Calculated properties

Within r²SCAN+rVV10, amorphous Se70Ga23Te7 (remark: a learned potential made the glass; its conductivities tend to be high) is found to have a 300 K min. thermal conductivity (Cahill-Pohl) of 0.31 W/mK, a high-temperature minimum thermal conductivity (Cahill model) of 0.31 W/mK, a longitudinal sound speed cL of 2.49 km s⁻¹ and a shear sound velocity of 1.39 km s⁻¹.

Within r²SCAN+rVV10, amorphous PbO-ZrO2 (50 mol% ZrO2, balance PbO) (remark: a learned potential made the glass) is found to have a 300 K min. thermal conductivity (Cahill-Pohl) of 0.57 W/mK, a high-temperature minimum thermal conductivity (Cahill model) of 0.59 W/mK, a longitudinal sound speed cL of 3.33 km s⁻¹ and a shear sound velocity of 1.83 km s⁻¹.